Simulation summary

When Cu2Si (Immm) is calculated with r2SCAN, the energy above hull is 101 meV/atom, the cohesive energy is 4.12 eV/atom, the states at Fermi level is 0.26 per eV per atom, the unenhanced Sommerfeld coefficient is 1.80 mJ/(mol K²) and the density is 7.20 g/cm³.
When Mg2Pt4B (Cmmm) is calculated with r2SCAN, the energy above hull is 71 meV/atom, the cohesive energy is 5.26 eV/atom, the states at Fermi level is 0.27 per eV per atom, the unenhanced Sommerfeld coefficient is 4.55 mJ/(mol K²), the density is 13.36 g/cm³ and the formation energy with spin-orbit coupling is -0.605 eV/atom.